Simulation summary

| compound | space group | measured | method | result |
|---|---|---|---|---|
| tetragonal Pt₄PdS₅ | P4₂/mmc, no. 131 | - | r2SCAN meta-GGA | rigidity modulus 32 GPa; Young's modulus E 90 GPa |
| tetragonal Cu₂TeS | P4̄m2, no. 115 | - | r2SCAN meta-GGA | rigidity modulus 19.3 GPa; Young's modulus E 53.5 GPa; transverse contraction ratio 0.38; crystallographic density Dx 5.77 g/cm³; bulk modulus (K) 76.2 GPa; elastic anisotropy index Aᵁ 0.89 |
| tetragonal Al₅CuMn₄ | P4/mmm, no. 123 | - | r2SCAN meta-GGA | rigidity modulus 79.9 GPa; Young's modulus E 191 GPa; transverse contraction ratio 0.19; crystallographic density Dx 5.08 g/cm³; bulk modulus (K) 102 GPa; elastic anisotropy index Aᵁ 1.5 |
| rhombohedral TiScO₃ | R3̄, no. 148 | - | r²SCAN+U | rigidity modulus 57.7 GPa; Young's modulus E 158 GPa; transverse contraction ratio 0.37; crystallographic density Dx 4.17 g/cm³; bulk modulus (K) 193 GPa; elastic anisotropy index Aᵁ 1.6 |
| monoclinic Sc₃AsTe₂ | C2/c, no. 15 | - | r2SCAN meta-GGA | rigidity modulus 43 GPa; Young's modulus E 107 GPa |
| Cu3PSe4 | Pmn21 | - | r2SCAN meta-GGA | rigidity modulus 31.4 GPa; Young's modulus E 82.2 GPa; transverse contraction ratio 0.31; crystallographic density Dx 5.47 g/cm³; bulk modulus (K) 71.5 GPa; elastic anisotropy index Aᵁ 0.27 |
| AlTiO3 | R-3 | - | r2SCAN meta-GGA | rigidity modulus 124 GPa; Young's modulus E 318 GPa |
| tetragonal Mn₂SrAsP | I4mm, no. 107 | - | r2SCAN meta-GGA | rigidity modulus 25.5 GPa; Young's modulus E 65.9 GPa; transverse contraction ratio 0.29; crystallographic density Dx 4.85 g/cm³; bulk modulus (K) 52.8 GPa; elastic anisotropy index Aᵁ 1.8 |
| tetragonal Y₂CaO₂ | I4/mmm, no. 139 | - | r²SCAN+rVV10 | rigidity modulus 25 GPa; Young's modulus E 64 GPa |
| cubic Al₁₆Zn₁₃ | I4̄3m, no. 217 | - | r2SCAN meta-GGA | rigidity modulus 24.6 GPa; Young's modulus E 67.1 GPa; transverse contraction ratio 0.36; crystallographic density Dx 4.62 g/cm³; bulk modulus (K) 81.3 GPa; elastic anisotropy index Aᵁ 0.10 |
| rock-salt CsCl | Fm3̄m, no. 225 | density 3.23 g/cm³ (halite type, high-temperature phase); CsCl (CsCl type, Pm-3m): shear modulus 9.91 GPa (293 K, Hill average from single-crystal constants, ultrasonic pulse), bulk modulus 18.2 GPa; CsCl (Pm-3m): Poisson's ratio 0.266 (298 K, adiabatic, Hill average of single-crystal elastic constants, ultrasonic); CsCl (cubic, Pm-3m): Young's modulus 25 GPa (293 K, polycrystal average from single-crystal data) | r²SCAN+rVV10 | rigidity modulus 6.3 GPa; Young's modulus E 16.7 GPa; transverse contraction ratio 0.33; crystallographic density Dx 3.37 g/cm³; bulk modulus (K) 16.2 GPa; elastic anisotropy index Aᵁ 6.3 |
| monoclinic Se₈O₁₅ | C2, no. 5 | - | r2SCAN meta-GGA | rigidity modulus 13 GPa; Young's modulus E 33 GPa |
| monoclinic AgRuS₂O₈ | C2/m, no. 12 | - | r2SCAN meta-GGA | rigidity modulus 27.1 GPa; Young's modulus E 69.6 GPa; transverse contraction ratio 0.28; crystallographic density Dx 4.37 g/cm³; bulk modulus (K) 40.0 GPa; elastic anisotropy index Aᵁ 2.2 |
| trigonal FeBiSbO₆ | P3̄, no. 147 | - | r²SCAN+U | rigidity modulus 74.5 GPa; Young's modulus E 193 GPa; transverse contraction ratio 0.29; crystallographic density Dx 7.13 g/cm³; bulk modulus (K) 153 GPa; elastic anisotropy index Aᵁ 0.47 |
| monoclinic SnZnCu₂Te₃Se | Cm, no. 8 | - | r²SCAN+rVV10 | rigidity modulus 24.5 GPa; Young's modulus E 64.4 GPa; transverse contraction ratio 0.31; crystallographic density Dx 5.99 g/cm³; bulk modulus (K) 57.2 GPa; elastic anisotropy index Aᵁ 0.81 |
| rhombohedral V₁₁S₂₁ | R3̄, no. 148 | - | r2SCAN meta-GGA | rigidity modulus 28 GPa; Young's modulus E 67 GPa |
| NaSr4B3N6 | Im-3m | density 3.754 g/cm³ (cubic, calculated from X-ray cell) | r2SCAN meta-GGA | rigidity modulus 44.0 GPa; Young's modulus E 111 GPa; transverse contraction ratio 0.27; crystallographic density Dx 3.80 g/cm³; bulk modulus (K) 79.1 GPa; elastic anisotropy index Aᵁ 0.34 |
| Ta2CrRu | P4/mmm | - | r2SCAN meta-GGA | rigidity modulus 117 GPa; Young's modulus E 305 GPa; transverse contraction ratio 0.30; crystallographic density Dx 14.1 g/cm³; bulk modulus (K) 257 GPa; elastic anisotropy index Aᵁ 0.41 |
| triclinic CsH₃P₂O₇·H₂O | P1̄, no. 2 | - | r2SCAN meta-GGA | rigidity modulus 9.7 GPa; Young's modulus E 25.0 GPa; transverse contraction ratio 0.29; crystallographic density Dx 2.77 g/cm³; bulk modulus (K) 18.8 GPa; elastic anisotropy index Aᵁ 1.8 |
| SrCa4S5 | C2/m | - | r2SCAN meta-GGA | rigidity modulus 40.9 GPa; Young's modulus E 99.7 GPa; transverse contraction ratio 0.22; crystallographic density Dx 2.83 g/cm³; bulk modulus (K) 59.1 GPa; elastic anisotropy index Aᵁ 0.26 |
| Fe2RuS6 | P-3 | - | r²SCAN+rVV10 | rigidity modulus 140 GPa; Young's modulus E 329 GPa |
| triclinic MoTa₃PtBi₁₁O₂₈ | P1, no. 1 | - | r2SCAN meta-GGA | rigidity modulus 48 GPa; Young's modulus E 121 GPa |
| orthorhombic LaSiP | Cmcm, no. 63 | - | r2SCAN meta-GGA | rigidity modulus 46.6 GPa; Young's modulus E 115 GPa; transverse contraction ratio 0.24; crystallographic density Dx 4.71 g/cm³; bulk modulus (K) 72.7 GPa; elastic anisotropy index Aᵁ 0.30 |
| cubic Ni₇Mg | Fm3̄m, no. 225 | - | r2SCAN meta-GGA | rigidity modulus 87.6 GPa; Young's modulus E 226 GPa; transverse contraction ratio 0.29; crystallographic density Dx 8.18 g/cm³; bulk modulus (K) 181 GPa; elastic anisotropy index Aᵁ 1.3 |